Calculated properties

According to r2SCAN, Mg2Nb2MnIr3 [Pn-3m] has a formation energy of -0.43 eV per atom.

At the r²SCAN+rVV10 level, K2NaAgCl4 [Imma] shows a mean Bader charge (K) of 0.84 e, a mean Bader charge (Na) of 0.88 e, a mean Bader charge (Ag) of 0.61 e and a mean Bader charge (Cl) of -0.79 e.

According to r²SCAN + spin-orbit coupling, CrZrSnO6 [P42nm] has a magnetic anisotropy constant of 0.080 MJ/m³ and a magnetic anisotropy energy of 0.051 meV per magnetic atom.

At the r²SCAN + spin-orbit coupling level, electrons in SnSe3 [P21/m] (remark: The undoped crystal's own electrons and holes change the coefficient by 10 μV/K or more up to 10²¹ per cm³ at 300 K, up to 10²¹ at 600 K and up to 10²¹ at 900 K, and the second set's often at heavier doping and lower temperature too. Those values, of which some even have their sign reversed, hang on the overlap, and on giving electrons and holes the same relaxation time. r2SCAN can close a real gap. HSE06 gives these bands no gap) shows a highest power factor over relaxation time (300 K) of 5.5 ×10¹⁰ W/(m K² s), a highest power factor over relaxation time (600 K) of 11 ×10¹⁰ W/(m K² s) and a highest power factor over relaxation time (900 K) of 8.4 ×10¹⁰ W/(m K² s).

In the lab, SiO2 (P6222) shows a bulk modulus of 54 GPa (high quartz, high-temperature phase). According to r2SCAN, SiO2 [P6222] has a hydrostatic bulk modulus of 145 GPa.

At the r2SCAN level, NaLiCa2Br6 [R3] shows a mean electron effective mass of 0.35 electron masses.

At the r²SCAN+rVV10 with HSE06 band edges level, P incorporated on the S sublattice in α-lanthanum sesquisulfide (Wyckoff site 4c, atomic coordinates 0.15, 0.25, 0.78) (remark: further charges may be stable) shows a transition level above valence band (+3/+1) of 0.48 eV, a transition level below conduction band (+3/+1) of 1.25 eV, a transition level above valence band (+1/-1) of 1.29 eV and a transition level below conduction band (+1/-1) of 0.44 eV.

At the r²SCAN+rVV10 level, a film of trigonal La2O3(0001) on tetragonal BaTiO3(100) shows a work of separation of 1.55 J/m², a shortest distance across of 1.81 Å and an interface dipole of -0.90 eV.

At the r²SCAN+D3(BJ) level, CaAg2GeS4 [I222] (-0.75% [100] uniaxial strain) shows an energy relative to the unstrained cell of 0.223 meV/atom and a uniaxial stress, positive in tension of -0.448 GPa.

According to HSE06 + spin-orbit coupling, n-type carriers in gamma′-gallium(II) selenide [R-3m] has a Seebeck coefficient at 900 K (doping 1e+18 per cm³) of -553 μV/K, a Seebeck coefficient at 900 K (doping 1e+19 per cm³) of -368 μV/K, a Seebeck coefficient at 900 K (doping 1e+20 per cm³) of -230 μV/K and a Seebeck coefficient at 900 K (doping 1e+21 per cm³) of -110 μV/K.

At the r2SCAN level, Pb incorporated on the Sc sublattice in cubic scandium mononitride (1 out of 16) shows a substitution energy of 7.66 eV.

At the PBEsol level, K3AlGa2O6 [C2/m] shows a lowest optical phonon at the zone centre (negative if imaginary) of 124.9 cm⁻¹, a mean electronic relative permittivity of 3.619 and a long-wavelength refractive index (mean over directions) of 1.903.